Simulation summary

rhombohedral ordered PbS$_{0.25}$Se$_{0.75}$ (R-3m, No. 166); HSE06; enthalpy of formation: -0.60 eV/atom
trigonal Hf$_{6}$ON$_{2}$ (P-31m, No. 162); r²SCAN; plasma energy ħω_p (r2SCAN): 2.66 eV; r2SCAN square-wire resistivity ρ (w = 8 nm, T = 300 K): 127.8 uOhm cm; electrical resistivity due to phonon scattering at 77 K, calculated with Ziman's formula and the r2SCAN functional: 15.85 uOhm cm; Drude momentum relaxation time at T = 300 K calculated with r²SCAN: 6.3 fs; phonon-limited temperature coefficient of resistivity α (r2SCAN, 300 K): 0.392 % per K; ratio of the largest to the smallest principal resistivity: 1.03
cubic CaMn$_{7}$O$_{12}$ (Im-3, No. 204); r2SCAN+U (remark: metallic, and in good metals electrons carry most of the heat); ratio of bulk modulus to shear modulus: 2.50; speed of longitudinal sound waves: 7.74 km s⁻¹; sound velocity v$_{T}$ (shear mode): 3.96 km s⁻¹; mean sound velocity v$_{m}$: 4.43 km s⁻¹; θ$_{D}$: 611 K; κ$_{min}$: 1.9 W/m-K
rhombohedral calcium stannate (R-3c, No. 167); HSE06; ion-clamped dielectric constant: 3.71; refractive index n: 1.93; Δn: 0.035; below-gap reflectance: 0.100; electronic part of the polarisability (α$_{el}$): 7.10 Å³ per formula unit
CuTe (001)/NdMg$_{2}$ (111) interface; r2SCAN+rVV10; interface separation energy: 1.66 J/m²; closest atomic contact across the interface: 2.75 Å; Φ(CuTe) − Φ(NdMg$_{2}$): 1.18 eV
tetragonal AgCuMgSnTe$_{4}$ (I-4, No. 82); HSE06; calculated smallest direct gap: 0.901 eV
monoclinic C$_{8}$H$_{17}$N$_{3}$O$_{4}$ (P2$_{1}$, No. 4); r2SCAN+rVV10; carbon 2p occupation number per atom: 2.6; centre of gravity of the occupied C 2p states with respect to the top of the valence band: -4.95 eV; hydrogen 1s occupation number per atom: 0.6; centre of gravity of the occupied H 1s states with respect to the top of the valence band: -5.20 eV; oxygen 2p occupation number per atom: 4.7; centre of gravity of the occupied O 2p states with respect to the top of the valence band: -3.41 eV
triclinic BaLa$_{7}$Mg$_{5}$Nb$_{3}$O$_{24}$ (P1, No. 1); HSE06; calculated VBM–CBM gap: 4.71 eV
rhombohedral TlBe$_{2}$(BO$_{3}$)F$_{2}$ (R32, No. 155); r2SCAN shifted to the HSE06 gap; refractive index extrapolated to infinite wavelength: 1.65; ion-clamped dielectric constant: 2.71; index of refraction at 589 nm: 1.67; birefringence Δn at long wavelengths: 0.028; optical birefringence at 589 nm: 0.028; Abbe no.: 47
hexagonal Ni$_{3}$In$_{2}$Bi (P6/mmm, No. 191), P6/mmm order with 33% unlike pairs; r²SCAN (remark: doubtful: a label or description may not fit the structure that was computed); N(E) within ~0.4 eV of E$_{F}$: 0.473 states/eV per atom; energy per atom referenced to the P-6m2 atomic arrangement: 24.98 meV/atom
tetragonal GdAgO (P4/nmm, No. 129); SOGGA (remark: without LO-TO splitting); highest-frequency Γ mode without LO–TO splitting: 521 cm-1
LaPtSbO6 (P312), +0.8% biaxial strain in the (0001) plane; r²SCAN; minimum optical phonon frequency ω$_{min}$ at the Γ point (imaginary modes negative): 119.2 cm-1; ε$_{∞}$ (isotropic average): 4.564; mean long-wavelength refractive index: 2.136; birefringence Δn (n$_{e}$ − n$_{o}$): -0.232
MoNiP8 (P-31c); r²SCAN; B$_{0}$: 146 GPa
monoclinic Y(TeO$_{3}$)F (P2$_{1}$/m, No. 11); r²SCAN; average electron effective mass: 1.50 m_e
Bi5Nb3O15 (Pnc2), (010) surface, ending in O over half a plane of O and O, from the bulk band edges; HSE06; E$_{vac}$ − E$_{CBM}$: 4.95 eV
Nb6O (C2/m), (110) surface, ending in Nb over Nb and Nb and, on the other side, ending in Nb over O; r²SCAN; average surface energy of the two slab faces: 2.42 J/m²; average isotropic surface stress (positive = tensile): 1.9 N/m
MoCoRhAl3 (P4/mmm), 1 + 1 superlattice; LDA (remark: doubtful: it includes the strain energy of another functional's geometry); enthalpy of formation: -0.57 eV/atom
orthorhombic Ba$_{2}$AlSi (Amm2, No. 38); r²SCAN; EFG tensor eigenvalue V$_{zz}$ for Al: 1.80 ×10²¹ V/m²; EFG asymmetry parameter η at the Al site: 0.34; unsigned quadrupole coupling constant (QCC) of Al: 6.40 MHz; highest zero-field quadrupole resonance frequency of the Al nuclei: 1.88 MHz; EFG tensor eigenvalue V$_{zz}$ for Si: -0.90 ×10²¹ V/m²; EFG asymmetry parameter η at the Si site: 0.75
trigonal LiYCdCl$_{6}$ (P-31c, No. 163); HSE06; calculated VBM–CBM gap: 5.67 eV
LaCuOSe (100) with a V$_{2}$B$_{3}$ (010) overlayer; r2SCAN+rVV10 with HSE06 band edges (remark: this method failed a lab check: a barrier's change between two metals on one substrate); n-SBH: 0.878 eV; p-SBH: 1.75 eV
triclinic Ga(SO$_{4}$)F (P-1, No. 2); HSE06; calculated VBM–CBM gap: 6.57 eV
Mg2MnO3 (P-3m1); r2SCAN+U; ∂E$_{g}$/∂p: 28.4 meV/GPa; calculated slope of E$_{g}$ versus the natural logarithm of volume: -4.64 eV; calculated volume deformation potential of the minimum direct band gap: -4.59 eV; d ln M/d ln V: 0.09; B: 164 GPa
orthorhombic Rb$_{2}$VCl$_{3}$F (Immm, No. 71); HSE06 (remark: not the ground state); a: 4.228 Å; length of lattice vector b: 5.100 Å; unit-cell edge length c: 16.70 Å; density ρ: 3.203 g cm⁻³; mean nearest-neighbor separation: 2.616 Å; minimum first-shell distance around F: 2.114 Å
tetragonal ordered Ta$_{0.5}$Nb$_{0.5}$W$_{3}$ (P4/mmm, No. 123); MACE-MPA-0 (machine-learned potential); enthalpy of formation: -0.07 eV/atom